SrGaAsO in P63mc, hexagonal | DFT (r2SCAN) | electron Frohlich coupling 0.534 | electron polaron binding 20 meV | electron polaron mass 0.14 m_e | hole Frohlich coupling 0.938 | hole polaron binding 36 meV